{"compound": "In3Cr2Cl7", "space_group": "C2/m", "method": "r²SCAN+U+rVV10", "unit-cell volume (48 atoms) [Å³]": 1201}
{"compound": "CdI2-type NiO2", "method": "rVV10", "unit-cell volume [Å³]": 29.97, "number of atoms in the cell": 3, "volume per atom [Å³]": 9.990}
{"compound": "Cs4I3Cl", "space_group": "Im-3m", "method": "DFT (LDA)", "unit cell volume [Å³]": 645.3, "number of atoms in the cell": 16, "volume per atom [Å³]": 40.33}
{"compound": "SrCa2GeI2", "space_group": "C2", "method": "r²SCAN+rVV10", "unit cell volume [Å³]": 825.6, "number of atoms in the cell": 24}
{"compound": "Li2MgNi3H9", "space_group": "P-3m1", "method": "PET-OMat-S (machine-learned potential)", "volume of the conventional unit cell [Å³]": 105.0, "number of atoms in the cell": 15, "volume per atom [Å³]": 6.999}
{"compound": "CdSiN2", "space_group": "I-42d", "method": "r²SCAN+D4", "cell volume V [Å³]": 186.6, "number of formula units Z": 4, "volume per atom [Å³]": 11.66}
{"compound": "SnSi3", "space_group": "P-4m2", "method": "PET-OMat-S (machine-learned potential)", "conventional cell volume [Å³]": 95.25, "number of formula units Z": 1, "volume per atom [Å³]": 23.81}
{"compound": "Sc2InYN4", "space_group": "R-3m", "method": "optB86b-vdW", "unit cell volume (hexagonal axes) [Å³]": 299.6, "number of formula units Z": 3}
{"compound": "BaZrN2", "space_group": "P4/nmm", "method": "optB86b-vdW", "volume of the conventional unit cell (8 atoms) [Å³]": 144.6, "volume per atom [Å³]": 18.07}
{"compound": "Li3Al2", "space_group": "R-3m", "method": "optB86b-vdW", "conventional cell volume (hexagonal axes) [Å³]": 241.1, "number of atoms in the cell": 15}
{"compound": "Mn3Co5RuBi3", "space_group": "Imm2", "method": "DFT-HSE06", "unit cell volume [Å³]": 379.4, "number of formula units Z": 2}
{"compound": "Co3PtSi8", "space_group": "Cmmm", "method": "SevenNet-l3i5 (machine-learned potential)", "unit cell volume [Å³]": 324.4, "number of formula units Z": 2}
{"compound": "Ga5N2Sb2As", "space_group": "C2", "method": "PET-MAD-S 1.6 (machine-learned potential)", "unit cell volume (20 atoms) [Å³]": 383.9}
{"compound": "Sc2AsSe", "space_group": "P4/mmm", "method": "TPSS", "unit cell volume [Å³]": 81.65, "number of atoms in the cell": 4, "volume per atom [Å³]": 20.41}
{"compound": "CdZn4S4Se", "space_group": "I-4m2", "method": "r²SCAN+D4", "unit cell volume [Å³]": 420.5, "number of formula units Z": 2, "volume per atom [Å³]": 21.02}
{"compound": "Fe4Al3", "space_group": "P1", "method": "DFT-r2SCAN", "unit-cell volume [Å³]": 177.4, "number of atoms in the cell": 14, "volume per atom [Å³]": 12.67}
{"compound": "IrNiGe4", "space_group": "P4/mmm", "method": "DFT-PBEsol", "volume of the conventional unit cell (Z = 1) [Å³]": 96.63}
{"compound": "CsK5Bi2", "space_group": "P3m1", "method": "PET-MAD-S 1.6 (machine-learned potential)", "unit-cell volume [Å³]": 380.1, "number of atoms in the cell": 8, "volume per atom [Å³]": 47.51}
{"compound": "Y3Sc2InN6", "space_group": "Pmm2", "method": "SCAN", "unit-cell volume [Å³]": 158.7, "number of atoms in the cell": 12}
{"compound": "ScMoB2", "space_group": "Amm2", "method": "MACE-MPA-0 (machine-learned potential)", "unit cell volume (Z = 2) [Å³]": 92.46}
{"compound": "C20H14F4O4", "space_group": "P-1", "method": "rVV10", "unit cell volume [Å³]": 413.6, "number of formula units Z": 1}
{"compound": "Sc2SbS", "space_group": "R3m", "method": "DFT-r2SCAN", "unit cell volume (hexagonal axes, Z = 3) [Å³]": 263.3}
{"compound": "FeSi2", "space_group": "Cmce", "method": "B3LYP", "volume of the unit cell [Å³]": 600.0, "number of formula units Z": 16}
{"compound": "Al4PAs3", "space_group": "I-42m", "method": "MACE-MPA-0 (machine-learned potential)", "unit-cell volume [Å³]": 362.6, "number of formula units Z": 2, "volume per atom [Å³]": 22.66}